triclinic C20H15N2OP in P-1 / r2SCAN+rVV10 shifted to the HSE06 gap / onset of direct absorption at 1 per μm: 3.85 eV / calculated onset above band gap: 0.04 eV / onset of direct absorption at 10 per μm: 4.24 eV / direct absorption at 589 nm: 0.00 per μm / efficiency of an ideal solar cell 0.5 μm thick by direct absorption: 0.1 %
monoclinic MnO3Se in P2_1/c / r2SCAN+U shifted to the HSE06 gap / onset of direct absorption at 1 per μm: 4.47 eV / calculated onset above band gap: 0.15 eV / onset of direct absorption at 10 per μm: 5.15 eV / direct absorption at 589 nm: 0.00 per μm / efficiency of an ideal solar cell 0.5 μm thick by direct absorption: 0.0 %
tetragonal GeInNbO6 in P4_2nm / r2SCAN shifted to the HSE06 gap / onset of direct absorption at 1 per μm: 4.51 eV / calculated onset above band gap: 0.78 eV / onset of direct absorption at 10 per μm: 5.06 eV / direct absorption at 589 nm: 0.00 per μm / efficiency of an ideal solar cell 0.5 μm thick by direct absorption: 0.0 %
monoclinic Cl3LiRbTl in P2_1/m / r2SCAN+rVV10 shifted to the HSE06 gap / onset of direct absorption at 1 per μm: 5.07 eV / calculated onset above band gap: 0.34 eV / onset of direct absorption at 10 per μm: 5.22 eV / direct absorption at 589 nm: 0.00 per μm / efficiency of an ideal solar cell 0.5 μm thick by direct absorption: 0.0 %
trigonal AgBr3Mg in P-31m / r2SCAN+rVV10 shifted to the HSE06 gap / onset of direct absorption at 1 per μm: 4.09 eV / calculated onset above band gap: 0.09 eV / onset of direct absorption at 10 per μm: 4.85 eV / direct absorption at 589 nm: 0.00 per μm / efficiency of an ideal solar cell 0.5 μm thick by direct absorption: 0.0 %
trigonal BiO6TeY in P-31c / r2SCAN shifted to the HSE06 gap + spin-orbit coupling / onset of direct absorption at 1 per μm: 3.19 eV / calculated onset above band gap: 0.11 eV / onset of direct absorption at 10 per μm: 3.74 eV / direct absorption at 589 nm: 0.00 per μm / efficiency of an ideal solar cell 0.5 μm thick by direct absorption: 2.8 %
LiBiAs2O7 in C2 / r2SCAN shifted to the HSE06 gap + spin-orbit coupling / onset of direct absorption at 1 per μm: 4.02 eV / calculated onset above band gap: 0.04 eV / onset of direct absorption at 10 per μm: 4.30 eV / direct absorption at 589 nm: 0.00 per μm / efficiency of an ideal solar cell 0.5 μm thick by direct absorption: 0.0 %
Na2AgTiF8 in Cmmm / r2SCAN shifted to the HSE06 gap / onset of direct absorption at 1 per μm: 3.05 eV / calculated onset above band gap: 0.04 eV / onset of direct absorption at 10 per μm: 3.05 eV / direct absorption at 589 nm: 0.00 per μm / efficiency of an ideal solar cell 0.5 μm thick by direct absorption: 1.6 %
triclinic N2Na4O2W in P-1 / r2SCAN shifted to the HSE06 gap / onset of direct absorption at 1 per μm: 3.59 eV / calculated onset above band gap: 0.32 eV / onset of direct absorption at 10 per μm: 4.50 eV / direct absorption at 589 nm: 0.00 per μm / efficiency of an ideal solar cell 0.5 μm thick by direct absorption: 1.0 %
tetragonal AcBa2F8K in I-4m2 / r2SCAN shifted to the HSE06 gap / onset of direct absorption at 1 per μm: 8.89 eV / calculated onset above band gap: 0.16 eV / onset of direct absorption at 10 per μm: 9.53 eV / direct absorption at 589 nm: 0.00 per μm / efficiency of an ideal solar cell 0.5 μm thick by direct absorption: 0.0 %
KLiPtBr6 in P312 / r2SCAN+rVV10 shifted to the HSE06 gap / onset of direct absorption at 1 per μm: 2.83 eV / calculated onset above band gap: 0.14 eV / onset of direct absorption at 10 per μm: 2.95 eV / direct absorption at 589 nm: 0.00 per μm / efficiency of an ideal solar cell 0.5 μm thick by direct absorption: 6.5 %
trigonal NdNpO6Sc in P-31c / r2SCAN shifted to the HSE06 gap (remark: 4f levels left out) / onset of direct absorption at 1 per μm: 3.98 eV / calculated onset above band gap: 0.09 eV / onset of direct absorption at 10 per μm: 4.92 eV / direct absorption at 589 nm: 0.00 per μm / efficiency of an ideal solar cell 0.5 μm thick by direct absorption: 0.0 %
orthorhombic Fr2MnO4Rb in Imm2 / r2SCAN+U shifted to the HSE06 gap / onset of direct absorption at 1 per μm: 3.47 eV / calculated onset above band gap: 0.04 eV / onset of direct absorption at 10 per μm: 3.56 eV / direct absorption at 589 nm: 0.00 per μm / efficiency of an ideal solar cell 0.5 μm thick by direct absorption: 1.4 %
ZnSc2VO6 in P1 / r2SCAN+U shifted to the HSE06 gap / onset of direct absorption at 1 per μm: 3.02 eV / calculated onset above band gap: 0.17 eV / onset of direct absorption at 10 per μm: 3.18 eV / direct absorption at 589 nm: 0.00 per μm / efficiency of an ideal solar cell 0.5 μm thick by direct absorption: 3.0 %
NaLi2YCl6 in R3 / r2SCAN shifted to the HSE06 gap / onset of direct absorption at 1 per μm: 6.69 eV / calculated onset above band gap: 0.08 eV / onset of direct absorption at 10 per μm: 6.80 eV / direct absorption at 589 nm: 0.00 per μm / efficiency of an ideal solar cell 0.5 μm thick by direct absorption: 0.0 %
rhombohedral ordered BaSe0.75S0.25 in R-3m / r2SCAN+rVV10 shifted to the HSE06 gap / onset of direct absorption at 1 per μm: 3.06 eV / calculated onset above band gap: 0.22 eV / onset of direct absorption at 10 per μm: 3.33 eV / direct absorption at 589 nm: 0.00 per μm / efficiency of an ideal solar cell 0.5 μm thick by direct absorption: 3.5 %
C3H14AgClN6OS3 in P-1 / r2SCAN+rVV10 shifted to the HSE06 gap / onset of direct absorption at 1 per μm: 4.15 eV / calculated onset above band gap: 0.04 eV / onset of direct absorption at 10 per μm: 4.59 eV / direct absorption at 589 nm: 0.00 per μm / efficiency of an ideal solar cell 0.5 μm thick by direct absorption: 0.0 %
FrSmZnSe3 in Cmcm / r2SCAN+rVV10 shifted to the HSE06 gap (remark: 4f levels left out) / onset of direct absorption at 1 per μm: 3.05 eV / calculated onset above band gap: 0.15 eV / onset of direct absorption at 10 per μm: 3.55 eV / direct absorption at 589 nm: 0.00 per μm / efficiency of an ideal solar cell 0.5 μm thick by direct absorption: 3.8 %
trigonal Cl6RbVY in P-31c / r2SCAN+U+rVV10 shifted to the HSE06 gap / onset of direct absorption at 1 per μm: 4.33 eV / calculated onset above band gap: 0.17 eV / onset of direct absorption at 10 per μm: 6.88 eV / direct absorption at 589 nm: 0.00 per μm / efficiency of an ideal solar cell 0.5 μm thick by direct absorption: 0.0 %
monoclinic C14H16MnN2O6 in P2_1/c / r2SCAN+rVV10 shifted to the HSE06 gap / onset of direct absorption at 1 per μm: 3.38 eV / calculated onset above band gap: 0.09 eV / onset of direct absorption at 10 per μm: 5.45 eV / direct absorption at 589 nm: 0.00 per μm / efficiency of an ideal solar cell 0.5 μm thick by direct absorption: 1.6 %
tetragonal CdNpO8Pa2 in I-4m2 / r2SCAN shifted to the HSE06 gap / onset of direct absorption at 1 per μm: 3.48 eV / calculated onset above band gap: 0.14 eV / onset of direct absorption at 10 per μm: 5.50 eV / direct absorption at 589 nm: 0.00 per μm / efficiency of an ideal solar cell 0.5 μm thick by direct absorption: 1.0 %
tetragonal Na2O4TaTl in I-42m / r2SCAN shifted to the HSE06 gap / onset of direct absorption at 1 per μm: 4.71 eV / calculated onset above band gap: 0.07 eV / onset of direct absorption at 10 per μm: 4.80 eV / direct absorption at 589 nm: 0.00 per μm / efficiency of an ideal solar cell 0.5 μm thick by direct absorption: 0.0 %
monoclinic C10H8N4O6V in P2_1 / r2SCAN+rVV10 shifted to the HSE06 gap / onset of direct absorption at 1 per μm: 3.33 eV / calculated onset above band gap: 0.23 eV / onset of direct absorption at 10 per μm: 3.35 eV / direct absorption at 589 nm: 0.00 per μm / efficiency of an ideal solar cell 0.5 μm thick by direct absorption: 1.5 %
triclinic C32H28N2O6S2 in P-1 / r2SCAN+rVV10 shifted to the HSE06 gap / onset of direct absorption at 1 per μm: 3.12 eV / calculated onset above band gap: 0.01 eV / onset of direct absorption at 10 per μm: 3.12 eV / direct absorption at 589 nm: 0.00 per μm / efficiency of an ideal solar cell 0.5 μm thick by direct absorption: 3.1 %
triclinic PuRbS4Si in P-1 / r2SCAN+rVV10 shifted to the HSE06 gap / onset of direct absorption at 1 per μm: 2.92 eV / calculated onset above band gap: 0.02 eV / onset of direct absorption at 10 per μm: 4.58 eV / direct absorption at 589 nm: 0.00 per μm / efficiency of an ideal solar cell 0.5 μm thick by direct absorption: 5.3 %
monoclinic Ba2Bi2O13Si4 in C2/c / r2SCAN shifted to the HSE06 gap + spin-orbit coupling / onset of direct absorption at 1 per μm: 4.75 eV / calculated onset above band gap: 0.07 eV / onset of direct absorption at 10 per μm: 4.81 eV / direct absorption at 589 nm: 0.00 per μm / efficiency of an ideal solar cell 0.5 μm thick by direct absorption: 0.0 %
rhombohedral Hf2InO12P3 in R-3c / r2SCAN shifted to the HSE06 gap / onset of direct absorption at 1 per μm: 5.59 eV / calculated onset above band gap: 0.00 eV / onset of direct absorption at 10 per μm: 5.63 eV / direct absorption at 589 nm: 0.00 per μm / efficiency of an ideal solar cell 0.5 μm thick by direct absorption: 0.0 %
tetragonal BaLa2O7Sc2 in P4_2/mnm / r2SCAN shifted to the HSE06 gap / onset of direct absorption at 1 per μm: 5.50 eV / calculated onset above band gap: 0.17 eV / onset of direct absorption at 10 per μm: 6.21 eV / direct absorption at 589 nm: 0.00 per μm / efficiency of an ideal solar cell 0.5 μm thick by direct absorption: 0.0 %
MnI2·2H2O in C2/m / r2SCAN+U+rVV10 shifted to the HSE06 gap / onset of direct absorption at 1 per μm: 4.52 eV / calculated onset above band gap: 0.26 eV / onset of direct absorption at 10 per μm: 5.03 eV / direct absorption at 589 nm: 0.00 per μm / efficiency of an ideal solar cell 0.5 μm thick by direct absorption: 0.0 %
triclinic B2FeLi3O6 in P-1 / r2SCAN+U shifted to the HSE06 gap / onset of direct absorption at 1 per μm: 4.23 eV / calculated onset above band gap: 0.05 eV / onset of direct absorption at 10 per μm: 4.59 eV / direct absorption at 589 nm: 0.00 per μm / efficiency of an ideal solar cell 0.5 μm thick by direct absorption: 0.0 %
TlSc(SO4)2 in P-3m1 / r2SCAN shifted to the HSE06 gap / onset of direct absorption at 1 per μm: 6.43 eV / calculated onset above band gap: 0.26 eV / onset of direct absorption at 10 per μm: 6.58 eV / direct absorption at 589 nm: 0.00 per μm / efficiency of an ideal solar cell 0.5 μm thick by direct absorption: 0.0 %
tetragonal Mg14MnNiO16 in P4/mmm / r2SCAN+U shifted to the HSE06 gap / onset of direct absorption at 1 per μm: 4.27 eV / calculated onset above band gap: 0.33 eV / onset of direct absorption at 10 per μm: 5.70 eV / direct absorption at 589 nm: 0.00 per μm / efficiency of an ideal solar cell 0.5 μm thick by direct absorption: 0.0 %